At the r²SCAN, harmonic level, NiMn₄N₅ (space group I4/m) shows an upper-to-lower edge frequency ratio of the lowest phonon band gap (r2SCAN, 1 if no gap) of 1.1, a zero-point energy (ZPE) calculated with r2SCAN of 60.6 meV atom⁻¹, a phonon entropy at 298 K calculated with r2SCAN of 184 J/(mol K) and a volumetric heat capacity at 298 K in the harmonic approximation (r2SCAN) of 3.69 MJ/(m³·K).
At the r²SCAN, harmonic level, AcAu₅ (space group P6/mmm) shows an upper-to-lower edge frequency ratio of the lowest phonon band gap (r2SCAN, 1 if no gap) of 1, a zero-point energy (ZPE) calculated with r2SCAN of 14.0 meV atom⁻¹ and a phonon entropy at 298 K calculated with r2SCAN of 325.8 J/(mol K).
At the r²SCAN, harmonic level, RaSrGe (space group Pnma) shows an upper-to-lower edge frequency ratio of the lowest phonon band gap (r2SCAN, 1 if no gap) of 1, a zero-point energy (ZPE) calculated with r2SCAN of 15.6 meV atom⁻¹ and a phonon entropy at 298 K calculated with r2SCAN of 151.5 J/(mol K).
At the r²SCAN, harmonic level, Sr2PdGe (space group Amm2) shows an upper-to-lower edge frequency ratio of the lowest phonon band gap (r2SCAN, 1 if no gap) of 1.09, a zero-point energy (ZPE) calculated with r2SCAN of 19.2 meV atom⁻¹ and a phonon entropy at 298 K calculated with r2SCAN of 181.2 J/(mol K).
Experiment gives MgO (cubic, Fm-3m) a standard entropy of 27 J/(mol K). According to r²SCAN, harmonic, magnesium oxide (MgO) (space group P6₃/mmc) has an upper-to-lower edge frequency ratio of the lowest phonon band gap (r2SCAN, 1 if no gap) of 1, a zero-point energy (ZPE) calculated with r2SCAN of 74.4 meV atom⁻¹, a phonon entropy at 298 K calculated with r2SCAN of 27.0 J/(mol K) and a volumetric heat capacity at 298 K in the harmonic approximation (r2SCAN) of 3.26 MJ/(m³·K).
According to r²SCAN, harmonic, B20 RuGe (space group P2₁3) has an upper-to-lower edge frequency ratio of the lowest phonon band gap (r2SCAN, 1 if no gap) of 1, a zero-point energy (ZPE) calculated with r2SCAN of 35.9 meV atom⁻¹ and a phonon entropy at 298 K calculated with r2SCAN of 58.8 J/(mol K).
According to r²SCAN, harmonic, Li₂Mo₃S₄ (space group P1) has an upper-to-lower edge frequency ratio of the lowest phonon band gap (r2SCAN, 1 if no gap) of 1.06, a zero-point energy (ZPE) calculated with r2SCAN of 49.2 meV atom⁻¹ and a phonon entropy at 298 K calculated with r2SCAN of 204.3 J/(mol K).
At the r²SCAN+rVV10, harmonic level, Cd₂TeSe (space group I4̄2d) (element: Te) shows an upper-to-lower edge frequency ratio of the lowest phonon band gap (r2SCAN, 1 if no gap) of 1.05, a zero-point energy (ZPE) calculated with r2SCAN of 20.8 meV atom⁻¹, a phonon entropy at 298 K calculated with r2SCAN of 181.6 J/(mol K), a r2SCAN Te-projected mean phonon frequency ⟨ω⟩ of 109 cm-1, a r²SCAN average force constant of tellurium of 109 N/m and a square root of the one-axis MSD of tellurium atoms at 0 K calculated with the r²SCAN functional of 0.0427 Å.
As measured, LiNbO3 (hexagonal, R3c) has a standard entropy of 85.4 J/(mol K) (298 K). At the r²SCAN, harmonic level, ilmenite-type lithium niobate (LiNbO3) shows an upper-to-lower edge frequency ratio of the lowest phonon band gap (r2SCAN, 1 if no gap) of 1, a zero-point energy (ZPE) calculated with r2SCAN of 68.6 meV atom⁻¹ and a phonon entropy at 298 K calculated with r2SCAN of 92.0 J/(mol K).
At the r²SCAN, harmonic level, calcium diboride (CaB₂) (space group P6/mmm) shows an upper-to-lower edge frequency ratio of the lowest phonon band gap (r2SCAN, 1 if no gap) of 1, a zero-point energy (ZPE) calculated with r2SCAN of 74.6 meV atom⁻¹ and a phonon entropy at 298 K calculated with r2SCAN of 44.7 J/(mol K).
According to r²SCAN, harmonic, Pd₅CdSb (space group P4/mmm) has an upper-to-lower edge frequency ratio of the lowest phonon band gap (r2SCAN, 1 if no gap) of 1, a zero-point energy (ZPE) calculated with r2SCAN of 24.1 meV atom⁻¹ and a phonon entropy at 298 K calculated with r2SCAN of 274.4 J/(mol K).
At the r²SCAN, harmonic level, MgNb₆O₁₆ (space group P1) shows an upper-to-lower edge frequency ratio of the lowest phonon band gap (r2SCAN, 1 if no gap) of 1.05, a zero-point energy (ZPE) calculated with r2SCAN of 71.8 meV atom⁻¹ and a phonon entropy at 298 K calculated with r2SCAN of 409 J/(mol K).
According to r²SCAN, harmonic, MgHfTiZnAl₄ (space group Pmm2) has an upper-to-lower edge frequency ratio of the lowest phonon band gap (r2SCAN, 1 if no gap) of 1, a zero-point energy (ZPE) calculated with r2SCAN of 42.7 meV atom⁻¹ and a phonon entropy at 298 K calculated with r2SCAN of 206.4 J/(mol K).
At the r²SCAN, harmonic level, MgAl₂SiN₄ (space group Pmn2₁) shows an upper-to-lower edge frequency ratio of the lowest phonon band gap (r2SCAN, 1 if no gap) of 1, a zero-point energy (ZPE) calculated with r2SCAN of 98.9 meV atom⁻¹ and a phonon entropy at 298 K calculated with r2SCAN of 82.4 J/(mol K).
According to r²SCAN, harmonic, SmNiGa (space group P-62m) (element: Ni) has an upper-to-lower edge frequency ratio of the lowest phonon band gap (r2SCAN, 1 if no gap) of 1.21, a zero-point energy (ZPE) calculated with r2SCAN of 23.2 meV atom⁻¹, a phonon entropy at 298 K calculated with r2SCAN of 118.5 J/(mol K), a r2SCAN Ni-projected mean phonon frequency ⟨ω⟩ of 136 cm-1, a r²SCAN average force constant of nickel of 68 N/m and a square root of the one-axis MSD of nickel atoms at 0 K calculated with the r²SCAN functional of 0.0482 Å.
According to r²SCAN, harmonic, barium hexafluorostannate (BaSnF₆) (space group R3̄) (element: Sn) has an upper-to-lower edge frequency ratio of the lowest phonon band gap (r2SCAN, 1 if no gap) of 1.44, a zero-point energy (ZPE) calculated with r2SCAN of 47.8 meV atom⁻¹, a phonon entropy at 298 K calculated with r2SCAN of 221.6 J/(mol K), a r2SCAN Sn-projected mean phonon frequency ⟨ω⟩ of 220 cm-1, a r²SCAN average force constant of tin of 577 N/m and a square root of the one-axis MSD of tin atoms at 0 K calculated with the r²SCAN functional of 0.0353 Å.
At the r²SCAN, harmonic level, RhPtBe₄ (space group F222) shows an upper-to-lower edge frequency ratio of the lowest phonon band gap (r2SCAN, 1 if no gap) of 1, a zero-point energy (ZPE) calculated with r2SCAN of 62.8 meV atom⁻¹ and a phonon entropy at 298 K calculated with r2SCAN of 117.0 J/(mol K).
According to r²SCAN, harmonic, NbFeSn (space group F-43m) has an upper-to-lower edge frequency ratio of the lowest phonon band gap (r2SCAN, 1 if no gap) of 1.27, a zero-point energy (ZPE) calculated with r2SCAN of 33.3 meV atom⁻¹ and a phonon entropy at 298 K calculated with r2SCAN of 93.9 J/(mol K).
At the r²SCAN, harmonic level, CsMg4P3 (space group P4/mmm) (element: Mg) shows an upper-to-lower edge frequency ratio of the lowest phonon band gap (r2SCAN, 1 if no gap) of 1, a zero-point energy (ZPE) calculated with r2SCAN of 40.2 meV atom⁻¹, a phonon entropy at 298 K calculated with r2SCAN of 236.8 J/(mol K), a r2SCAN Mg-projected mean phonon frequency ⟨ω⟩ of 243 cm-1, a r²SCAN average force constant of magnesium of 96 N/m and a square root of the one-axis MSD of magnesium atoms at 0 K calculated with the r²SCAN functional of 0.0591 Å.
According to r²SCAN, harmonic, HfZr₃O (space group Pm3̄m) has an upper-to-lower edge frequency ratio of the lowest phonon band gap (r2SCAN, 1 if no gap) of 1.64, a zero-point energy (ZPE) calculated with r2SCAN of 37.8 meV atom⁻¹ and a phonon entropy at 298 K calculated with r2SCAN of 157.0 J/(mol K).
According to r²SCAN, harmonic, Sr₂La₂O₅ (space group C2/c) has an upper-to-lower edge frequency ratio of the lowest phonon band gap (r2SCAN, 1 if no gap) of 1, a zero-point energy (ZPE) calculated with r2SCAN of 43.2 meV atom⁻¹ and a phonon entropy at 298 K calculated with r2SCAN of 250.2 J/(mol K).
At the r²SCAN, harmonic level, Cu6Sn4Si6P12S (space group I-43m) shows an upper-to-lower edge frequency ratio of the lowest phonon band gap (r2SCAN, 1 if no gap) of 1.1, a zero-point energy (ZPE) calculated with r2SCAN of 45.7 meV atom⁻¹ and a phonon entropy at 298 K calculated with r2SCAN of 821 J/(mol K).
According to r²SCAN, harmonic, Na₃CuO₂ (space group Ibam) has an upper-to-lower edge frequency ratio of the lowest phonon band gap (r2SCAN, 1 if no gap) of 1.12, a zero-point energy (ZPE) calculated with r2SCAN of 47.6 meV atom⁻¹ and a phonon entropy at 298 K calculated with r2SCAN of 148.8 J/(mol K).
In the lab, Na3VO4 (cubic) shows a standard entropy of 190 J/(mol K) (298 K). According to r²SCAN, harmonic, sodium orthovanadate (Na₃VO₄) (space group Imma) has an upper-to-lower edge frequency ratio of the lowest phonon band gap (r2SCAN, 1 if no gap) of 1.09, a zero-point energy (ZPE) calculated with r2SCAN of 63.3 meV atom⁻¹ and a phonon entropy at 298 K calculated with r2SCAN of 176.0 J/(mol K).
At the r²SCAN+rVV10, harmonic level, La₃PI₃ (space group I4₁32) shows an upper-to-lower edge frequency ratio of the lowest phonon band gap (r2SCAN, 1 if no gap) of 1.84, a zero-point energy (ZPE) calculated with r2SCAN of 21.8 meV atom⁻¹ and a phonon entropy at 298 K calculated with r2SCAN of 305.2 J/(mol K).
At the r²SCAN, harmonic level, K₂Pb₂Ge₂O₇ (space group P3̄) shows an upper-to-lower edge frequency ratio of the lowest phonon band gap (r2SCAN, 1 if no gap) of 1.33, a zero-point energy (ZPE) calculated with r2SCAN of 55.9 meV atom⁻¹ and a phonon entropy at 298 K calculated with r2SCAN of 372 J/(mol K).
At the harmonic phonons (r²SCAN, with PBEsol+U's Born charges) level, Sn₇Ir₃O₂₀ (space group Cmmm) shows an upper-to-lower edge frequency ratio of the lowest phonon band gap (r2SCAN, 1 if no gap) of 1.17, a zero-point energy (ZPE) calculated with r2SCAN of 71.9 meV atom⁻¹, a phonon entropy at 298 K calculated with r2SCAN of 531 J/(mol K) and a r2SCAN harmonic phonon heat capacity at 298 K of 552 J/(mol K).
At the r²SCAN, harmonic level, PrNi₂Si₂ (space group I4/mmm) (element: Ni) shows an upper-to-lower edge frequency ratio of the lowest phonon band gap (r2SCAN, 1 if no gap) of 1.48, a zero-point energy (ZPE) calculated with r2SCAN of 39.0 meV atom⁻¹, a phonon entropy at 298 K calculated with r2SCAN of 144.0 J/(mol K), a r2SCAN Ni-projected mean phonon frequency ⟨ω⟩ of 167 cm-1, a r²SCAN average force constant of nickel of 113 N/m and a square root of the one-axis MSD of nickel atoms at 0 K calculated with the r²SCAN functional of 0.0447 Å.
According to harmonic phonons (r²SCAN, with PBEsol+U's Born charges), Mg₁₆Cr₇PN₂₄ (space group Pm) has an upper-to-lower edge frequency ratio of the lowest phonon band gap (r2SCAN, 1 if no gap) of 1.02, a zero-point energy (ZPE) calculated with r2SCAN of 81.1 meV atom⁻¹, a phonon entropy at 298 K calculated with r2SCAN of 701 J/(mol K) and a r2SCAN harmonic phonon heat capacity at 298 K of 830 J/(mol K).
According to r²SCAN, harmonic, AuCu3-type ScIn3 (space group Pm-3m) has an upper-to-lower edge frequency ratio of the lowest phonon band gap (r2SCAN, 1 if no gap) of 1, a zero-point energy (ZPE) calculated with r2SCAN of 20.9 meV atom⁻¹ and a phonon entropy at 298 K calculated with r2SCAN of 170.0 J/(mol K).
According to r²SCAN, harmonic, NbV₂C (space group Cmcm) has an upper-to-lower edge frequency ratio of the lowest phonon band gap (r2SCAN, 1 if no gap) of 1.07, a zero-point energy (ZPE) calculated with r2SCAN of 59.5 meV atom⁻¹ and a phonon entropy at 298 K calculated with r2SCAN of 75.2 J/(mol K).
According to r²SCAN+rVV10, harmonic, Sr₄Cd₂As₂Se₃ (space group P3̄m1) has an upper-to-lower edge frequency ratio of the lowest phonon band gap (r2SCAN, 1 if no gap) of 1, a zero-point energy (ZPE) calculated with r2SCAN of 22.3 meV atom⁻¹ and a phonon entropy at 298 K calculated with r2SCAN of 447 J/(mol K).